Computed values

We ran r²SCAN on Zn2V2O7 (P-1) and found that its total spin moment per formula unit is 0.00 μB. When tetragonal Mn<sub>3</sub>FeAl<sub>4</sub> (No. 123) is calculated with GGA-PBEsol, the magnetic moment is 6.04 μB/formula unit.